First-principles data

BaGe₂F in P4/nmm, no. 129 was studied in r²SCAN+rVV10, for the best-conducting or the mean polarisation, where its photon energy for an interband contribution of 1 to the imaginary permittivity (light polarized along the best-conducting direction or polarization-averaged) equals 0.54 eV and its lowest plasmon energy (best-conducting or mean polarization) equals 9.45 eV.
B1 InSe was studied in r²SCAN, for the best-conducting or the mean polarisation, where its photon energy for an interband contribution of 1 to the imaginary permittivity (light polarized along the best-conducting direction or polarization-averaged) equals 2.31 eV and its lowest plasmon energy (best-conducting or mean polarization) equals 1.91 eV.